DFT results

crystal & symmetry & theory & result \\
\hline
NaK$_{2}$BO$_{3}$ & C2 & r2SCAN meta-GGA & electron effective mass along b 0.54 mₑ; m$_{e}$* (3° from a*) 0.55 mₑ; conduction-band effective mass at 3° from the c axis 0.57 mₑ \\
silver sodium nitrite & Fdd2 & r2SCAN meta-GGA & a-axis electron effective mass 3.4 mₑ; m$_{e}$* along c 6.5 mₑ; electron effective mass along b 15 mₑ \\
HgCuAgSiS$_{4}$ & I-4 & r2SCAN meta-GGA & in-plane (ab) electron effective mass 0.17 mₑ; m$_{e}$* along c 0.27 mₑ \\
Np$_{2}$CrTl$_{3}$S$_{6}$ & C2/m & r2SCAN meta-GGA & m$_{e}$* at 11° from a 1.9 mₑ; electron effective mass along b 2.4 mₑ; effective mass of electrons at an angle of 11° to the normal of the ab plane 6.0 mₑ \\